DFT results

r²SCAN gives Na2HfF6 in P-62m a lowest optical phonon at the zone centre (negative if imaginary) of 64.16 cm⁻¹, a mean electronic relative permittivity of 2.280, a long-wavelength refractive index (mean over directions) of 1.510 and a birefringence (extraordinary less ordinary index) of 0.045. r²SCAN predicts that tetragonal NbRb2SeCl5 in I4mm has a lowest optical phonon at the zone centre (negative if imaginary) of 13.97 cm⁻¹, a mean electronic relative permittivity of 3.359 and a long-wavelength refractive index (mean over directions) of 1.833. r²SCAN gives monoclinic Sn2AlAg3Sr6 in C2 (uniaxial strain ∥ [001]: -1%) a lowest optical phonon at the zone centre (negative if imaginary) of -25.71 cm⁻¹. PBEsol predicts that rhombohedral AlBiF6 in R-3 (pressure: 16 GPa) has a lowest optical phonon at the zone centre (negative if imaginary) of 75.57 cm⁻¹. HSE06 gives hexagonal W2N in P63/mmc (+4.5% biaxial strain parallel to (10-10), zero out-of-plane strain) a lowest optical phonon at the zone centre (negative if imaginary) of 48.06 cm⁻¹. HSE06 predicts that orthorhombic AlIn2BAs4 in Amm2 (at the lattice parameters of In2AlBP4) has a lowest optical phonon at the zone centre (negative if imaginary) of 33.12 cm⁻¹. PET-OMAD-S (machine-learned potential) predicts that CsCl-type RuSi in Pm-3m (-3.6% strain along [111], no Poisson relaxation) has a lowest optical phonon at the zone centre (negative if imaginary) of 241.6 cm⁻¹. PBEsol predicts that monoclinic ZrHfCa2SbP3 in Pm ((001)-plane biaxial strain: +1%) has a lowest optical phonon at the zone centre (negative if imaginary) of 82.43 cm⁻¹. HSE06+D3 predicts that trigonal Mg2H2O3 in P-3m1 (-3% strain along [11-20], no Poisson relaxation) has a lowest optical phonon at the zone centre (negative if imaginary) of 151.8 cm⁻¹. PET-OMAD-S+D3(BJ) (machine-learned potential) gives PCl3 in P-1 a lowest optical phonon at the zone centre (negative if imaginary) of 31.62 cm⁻¹. PBEsol predicts that trigonal Ga2Pt2YSr in P-3m1 has a lowest optical phonon at the zone centre (negative if imaginary) of 68.83 cm⁻¹. r²SCAN predicts that AgCr2BiCl8 in I422 (remark: not the ground state) has a lowest optical phonon at the zone centre (negative if imaginary) of 12.48 cm⁻¹. r²SCAN predicts that Pb2Cd2SeSTe2 in Pm has a lowest optical phonon at the zone centre (negative if imaginary) of 33.18 cm⁻¹. PBEsol gives tetragonal SnAu2Sc in I4/mmm a lowest optical phonon at the zone centre (negative if imaginary) of 75.61 cm⁻¹. PET-OMat-S (machine-learned potential) gives Pb5CdSn2Te8 in Cm a lowest optical phonon at the zone centre (negative if imaginary) of 10.83 cm⁻¹. r²SCAN predicts that ZrTi2Ni3Si3 in P3m1 (+3% biaxial strain in the (0001) plane) has a lowest optical phonon at the zone centre (negative if imaginary) of 115.1 cm⁻¹. PET-OMAD-S (machine-learned potential) predicts that B5N3PAs in Imm2 (+0.75% shear strain between [001] and [100]) has a lowest optical phonon at the zone centre (negative if imaginary) of 149.2 cm⁻¹. HSE06 gives rhombohedral Zn2HgMg2Se5 in R3m (+3% strain along [11-20], no Poisson relaxation) a lowest optical phonon at the zone centre (negative if imaginary) of 25.07 cm⁻¹. SevenNet-0 (machine-learned potential) predicts that Ti2CoAl3 in R-3m has a lowest optical phonon at the zone centre (negative if imaginary) of 31.52 cm⁻¹. r²SCAN predicts that LaRhGe3 in I4mm has a lowest optical phonon at the zone centre (negative if imaginary) of 99.37 cm⁻¹. PBEsol gives RbPBr6 in C2/m (+3% biaxial strain in the (001) plane) a lowest optical phonon at the zone centre (negative if imaginary) of 23.08 cm⁻¹. r²SCAN gives rhombohedral ZnGaScO4 in R3m ((0001)-plane biaxial strain: +1.5%) a lowest optical phonon at the zone centre (negative if imaginary) of 107.6 cm⁻¹, a mean electronic relative permittivity of 4.066, a long-wavelength refractive index (mean over directions) of 2.016 and a birefringence (extraordinary less ordinary index) of -0.035. PET-MAD-S 1.6 (machine-learned potential) gives tetragonal Sn4Ca in I4/mmm a lowest optical phonon at the zone centre (negative if imaginary) of -33.25 cm⁻¹. PBEsol predicts that In3GaAl2P6 in P-4m2 has a lowest optical phonon at the zone centre (negative if imaginary) of 53.41 cm⁻¹, a mean electronic relative permittivity of 10.01, a mean lattice thermal conductivity at 300 K of 31.76 W/(m K), a lattice thermal conductivity across the c axis at 300 K of 36.30 W/(m K), a lattice thermal conductivity along the c axis at 300 K of 22.69 W/(m K) and a mean lattice thermal conductivity at 300 K with a single isotope of each element of 32.00 W/(m K).